## intermetallic Ni3Au2AgIn2 (Amm2, No. 38)
r2SCAN results
unit cell volume: 249.6 Å³
number of atoms in the cell: 16

## strontium manganese arsenide SrMnAs2 (P21/m, No. 11)
r2SCAN results
unit cell volume (8 atoms): 187.6 Å³
volume per atom: 23.45 Å³

## lithium zinc tin sulfide Li2ZnSnS4 (Pc, No. 7)
r2SCAN results
unit cell volume: 342.9 Å³
number of atoms in the cell: 16

## zirconium titanium carbide ZrTi2C3 (I4/mmm, No. 139)
PBEsol results
volume of the unit cell (12 atoms): 131.2 Å³